{"formula": "CaZn3Fe8O16", "sg": "C2, monoclinic", "xc": "r2SCAN+U, by a search for non-collinear orders", "net magnetic moment (non-collinear calculation) [μB per formula unit]": 30.00}